{"formula": "tetragonal Mg₂Pt₈Sb", "sg": "#123", "xc": "DFT-r2SCAN", "convex hull distance ΔE_hull [meV/atom]": 4, "cohesive energy of the solid [eV per atom]": 5.24, "DOS(E_F) [per eV per atom]": 0.72, "band-structure Sommerfeld coefficient γ_band [mJ/(mol K²)]": 18.6, "mass per unit volume [g/cm^3]": 16.03, "formation enthalpy with spin-orbit coupling [eV per atom]": -0.527}
{"formula": "cubic Fe₆Zn₂B", "sg": "#225", "xc": "DFT-r2SCAN", "convex hull distance ΔE_hull [meV/atom]": 129, "cohesive energy of the solid [eV per atom]": 4.09, "DOS(E_F) [per eV per atom]": 0.35, "band-structure Sommerfeld coefficient γ_band [mJ/(mol K²)]": 7.47, "mass per unit volume [g/cm^3]": 7.57}
{"formula": "tetragonal Fe₃Pd", "sg": "#123", "xc": "DFT-r2SCAN", "convex hull distance ΔE_hull [meV/atom]": 22, "cohesive energy of the solid [eV per atom]": 4.57, "DOS(E_F) [per eV per atom]": 0.76, "band-structure Sommerfeld coefficient γ_band [mJ/(mol K²)]": 7.16, "mass per unit volume [g/cm^3]": 8.88}
{"formula": "Hf6CoSb2", "sg": "P-62m", "xc": "DFT-r2SCAN", "convex hull distance ΔE_hull [meV/atom]": 0.0, "cohesive energy of the solid [eV per atom]": 5.84, "DOS(E_F) [per eV per atom]": 0.54, "band-structure Sommerfeld coefficient γ_band [mJ/(mol K²)]": 11.43, "mass per unit volume [g/cm^3]": 12.42, "formation enthalpy with spin-orbit coupling [eV per atom]": -0.515}
{"formula": "tetragonal La₂Pd₃ZnGe₄", "sg": "#115", "xc": "DFT-r2SCAN", "convex hull distance ΔE_hull [meV/atom]": 3, "cohesive energy of the solid [eV per atom]": 4.54, "DOS(E_F) [per eV per atom]": 0.36, "band-structure Sommerfeld coefficient γ_band [mJ/(mol K²)]": 8.6, "mass per unit volume [g/cm^3]": 8.11}
{"formula": "YCuZn6", "sg": "R-3m", "xc": "DFT-r2SCAN", "convex hull distance ΔE_hull [meV/atom]": 115, "cohesive energy of the solid [eV per atom]": 2.31, "DOS(E_F) [per eV per atom]": 0.29, "band-structure Sommerfeld coefficient γ_band [mJ/(mol K²)]": 5.52, "mass per unit volume [g/cm^3]": 7.07}
{"formula": "TiV2W", "sg": "Fm-3m", "xc": "DFT-r2SCAN", "convex hull distance ΔE_hull [meV/atom]": 24, "cohesive energy of the solid [eV per atom]": 5.52, "DOS(E_F) [per eV per atom]": 0.93, "band-structure Sommerfeld coefficient γ_band [mJ/(mol K²)]": 8.80, "mass per unit volume [g/cm^3]": 9.23, "formation enthalpy with spin-orbit coupling [eV per atom]": -0.016}
{"formula": "orthorhombic NiRh₃B₂", "sg": "#72", "xc": "DFT-r2SCAN", "convex hull distance ΔE_hull [meV/atom]": 35, "cohesive energy of the solid [eV per atom]": 5.84, "DOS(E_F) [per eV per atom]": 0.58, "band-structure Sommerfeld coefficient γ_band [mJ/(mol K²)]": 8.16, "mass per unit volume [g/cm^3]": 9.52}
{"formula": "tetragonal Sr₂MnPd₃As₄", "sg": "#115", "xc": "DFT-r2SCAN", "convex hull distance ΔE_hull [meV/atom]": 20, "cohesive energy of the solid [eV per atom]": 3.90, "DOS(E_F) [per eV per atom]": 0.31, "band-structure Sommerfeld coefficient γ_band [mJ/(mol K²)]": 7.3, "mass per unit volume [g/cm^3]": 6.99}
{"formula": "orthorhombic Sc₆Ni₅Ru", "sg": "#65", "xc": "DFT-r2SCAN", "convex hull distance ΔE_hull [meV/atom]": 6, "cohesive energy of the solid [eV per atom]": 4.98, "DOS(E_F) [per eV per atom]": 0.63, "band-structure Sommerfeld coefficient γ_band [mJ/(mol K²)]": 17.9, "mass per unit volume [g/cm^3]": 5.85}
{"formula": "orthorhombic Pd₃AgHg₂", "sg": "#65", "xc": "DFT-r2SCAN", "convex hull distance ΔE_hull [meV/atom]": 0.0, "cohesive energy of the solid [eV per atom]": 2.89, "DOS(E_F) [per eV per atom]": 0.23, "band-structure Sommerfeld coefficient γ_band [mJ/(mol K²)]": 3.30, "mass per unit volume [g/cm^3]": 13.48, "formation enthalpy with spin-orbit coupling [eV per atom]": -0.234}
{"formula": "TaFeGe", "sg": "Pnma", "xc": "DFT-r2SCAN", "convex hull distance ΔE_hull [meV/atom]": 0.0, "cohesive energy of the solid [eV per atom]": 5.78, "DOS(E_F) [per eV per atom]": 0.44, "band-structure Sommerfeld coefficient γ_band [mJ/(mol K²)]": 3.09, "mass per unit volume [g/cm^3]": 11.79, "formation enthalpy with spin-orbit coupling [eV per atom]": -0.276}
{"formula": "monoclinic Ta₅W₅Mo₂", "sg": "#12", "xc": "DFT-r2SCAN", "convex hull distance ΔE_hull [meV/atom]": 28, "cohesive energy of the solid [eV per atom]": 7.69, "DOS(E_F) [per eV per atom]": 0.51, "band-structure Sommerfeld coefficient γ_band [mJ/(mol K²)]": 14.3, "mass per unit volume [g/cm^3]": 16.8, "formation enthalpy with spin-orbit coupling [eV per atom]": -0.118}
{"formula": "tetragonal BaAgBi₂", "sg": "#129", "xc": "r2SCAN+rVV10", "convex hull distance ΔE_hull [meV/atom]": 80, "cohesive energy of the solid [eV per atom]": 3.16, "DOS(E_F) [per eV per atom]": 0.60, "band-structure Sommerfeld coefficient γ_band [mJ/(mol K²)]": 5.64, "mass per unit volume [g/cm^3]": 8.60, "formation enthalpy with spin-orbit coupling [eV per atom]": -0.577}
{"formula": "CaNi4Ga2", "sg": "P42/mnm", "xc": "DFT-r2SCAN", "convex hull distance ΔE_hull [meV/atom]": 54, "cohesive energy of the solid [eV per atom]": 4.11, "DOS(E_F) [per eV per atom]": 0.58, "band-structure Sommerfeld coefficient γ_band [mJ/(mol K²)]": 9.52, "mass per unit volume [g/cm^3]": 7.01}
{"formula": "tetragonal UAu₂Al₂", "sg": "#129", "xc": "DFT-r2SCAN", "convex hull distance ΔE_hull [meV/atom]": 0.0, "cohesive energy of the solid [eV per atom]": 4.43, "DOS(E_F) [per eV per atom]": 0.62, "band-structure Sommerfeld coefficient γ_band [mJ/(mol K²)]": 7.35, "mass per unit volume [g/cm^3]": 11.44, "formation enthalpy with spin-orbit coupling [eV per atom]": -0.563}